According to r2SCAN meta-GGA, lead (Im$\bar{3}$m) has a cell volume (2 atoms) of 61.94 Å³ and a volume per atom of 30.97 Å³.
At the DFT-LDA level, CsBa (Pm-3m) shows a cell volume (Z = 1) of 135.9 Å³ and a volume per atom of 67.95 Å³.
According to r2SCAN meta-GGA, CeCo3B2 (P6/mmm, #191) has a cell volume of 65.88 Å³ and a number of formula units Z of 1.
At the MACE-MPA-0 (machine-learned potential) level, BeAg2SnTe4 (C2) shows a cell volume (16 atoms) of 496.0 Å³.
At the optB86b-vdW level, TiIrAgCu (F$\bar{4}$3m) shows a cell volume (Z = 4) of 234.1 Å³.
According to SevenNet-0 (machine-learned potential), Cu2CdO4 (I41/a) has a cell volume (Z = 4) of 312.0 Å³ and a volume per atom of 11.14 Å³.
At the DFT (PBEsol) level, CaCdV$_{2}$O$_{7}$ (C2) shows a cell volume of 315.4 Å³, a number of formula units Z of 2 and a volume per atom of 14.33 Å³.
According to DFT (PBEsol), BaHfAsPO$_{8}$ (Cm) has a cell volume of 365.5 Å³ and a number of formula units Z of 2.